Task: estimate the HSE06 hybrid DFT result for monoclinic Y<sub>4</sub>ZrTiZn<sub>6</sub> [C2/m, #12].
Answer: total spin moment 0.35 μB per formula unit

Q: What does r2SCAN+U+rVV10 give for spinel ZnMn<sub>2</sub>O<sub>4</sub>?
A: The magnetic moment is 0.00 μB/formula unit.

Task: estimate the r2SCAN meta-GGA result for cubic SrCa<sub>3</sub>Mg<sub>2</sub>Ir<sub>2</sub>O<sub>12</sub> [Pn-3, #201] (remark: the magnetic order is undecided).
Answer: total magnetic moment per formula unit 0.00 μB

Q: What does r2SCAN meta-GGA give for tetragonal LiSbMn<sub>2</sub>O<sub>6</sub> [P4mm, #99] (remark: another spin order may be lower)?
A: The net magnetic moment is 6.02 μB per formula unit.